First-principles data

When Rb2VO2F3 (Pnma) is calculated with r2SCAN, the magnitude of e²qQ/h at the O site is 2.41 MHz and the max. NQR freq. (O) is 0.643 MHz.
When orthorhombic Zr3N4 (Pnma, No. 62) is calculated with r2SCAN, the hole eff. mass (a direction) is 0.60 m0, the hole effective mass along [010] is 0.75 m0 and the effective mass of holes in the c direction is 2.0 m0.
We ran r2SCAN on hexagonal ReTc (P-6m2, No. 187) and found that its formation enthalpy is 0.00 eV per atom.
We ran r2SCAN on the (102) surface of TiFeSi (Amm2) (ending in 2 Si over 2 Ti) and found that its work function Φ is 4.56 eV.
We ran r2SCAN on monoclinic CuIn (C2/m, No. 12) and found that its bare Drude plasma energy is 6.67 eV, its minimum unscreened plasma energy over polarizations is 6.08 eV, its lowest plasmon excitation energy is 12.48 eV, its −ε1/ε2 at 633 nm is 0.50, its solar absorptance of an opaque sample is 26 % and its light transmittance τv of a 10 nm layer is 13 %.
When MoNiPd (Imm2) is calculated with r2SCAN, the volume is 13.5 Å³ per atom.
We ran r2SCAN on CoSeCl (P21/m) and found that its band gap Eg neglecting spin-orbit coupling (r2SCAN) is 1.05 eV.
When monoclinic InThMo2N5 (P2, No. 3) is calculated with r2SCAN, the formation enthalpy is -0.73 eV per atom.
We ran r2SCAN on tetragonal Zr5Fe4Zn (P4/mmm, No. 123) and found that its avg. Bader vol. (Zr) is 14.9 Å^3, its avg. Bader vol. (Fe) is 18.3 Å^3 and its avg. Bader vol. (Zn) is 19.6 Å^3.
When the (11-20) surface of K5LiSb2 (R-3m) (11.9 Å film) is calculated with r2SCAN, the surface electron affinity is 2.17 eV.
We ran r2SCAN on triclinic KPr(SO4)2 (P-1, No. 2) and found that its √⟨u_a²⟩ of K at 298 K is 0.149 angstrom, its u_rms(K) along b at 298 K is 0.107 angstrom, its 298 K rms displacement ⟨u_c²⟩^(1/2) of potassium atoms is 0.123 angstrom, its √⟨u_a²⟩ of Pr at 298 K is 0.092 angstrom, its u_rms(Pr) along b at 298 K is 0.085 angstrom and its 298 K rms displacement ⟨u_c²⟩^(1/2) of praseodymium atoms is 0.088 angstrom.
When hexagonal CaMg2Zn3 (P63/mmc, No. 194) is calculated with r2SCAN, the average net Bader charge per Ca atom is 1.31 e, the average net Bader charge per Mg atom is 1.40 e and the average net Bader charge per Zn atom is -1.37 e.
We ran r²SCAN+U on tetragonal NiPtO4 (I41md, No. 109) and found that its Re(ε) at 633 nm is 0.76 and its ε″(633 nm) is 5.3.
When orthorhombic NH4GeBO4 (Pna21, No. 33) is calculated with r2SCAN, the density is 3.10 g/cm^3, the energy relative to competing phases is 0 meV per atom and the atomisation energy per atom is 4.60 eV per atom.
We ran r2SCAN on tetragonal Ta4W3Cr (P4/mmm, No. 123) and found that its number of 5d electrons per tantalum atom in filled states is 4.0, its EF-referenced center of mass of the occupied Ta 5d partial DOS is -2.14 eV, its number of 5d electrons per tungsten atom in filled states is 5.0, its EF-referenced center of mass of the occupied W 5d partial DOS is -2.08 eV, its number of 3d electrons per chromium atom in filled states is 5.2 and its EF-referenced center of mass of the occupied Cr 3d partial DOS is -1.44 eV.
When TlPbMn2SeBr5 (P21/m) is calculated with r²SCAN+U+rVV10, the magnetic moment per atom is 0.00 Bohr magnetons per atom.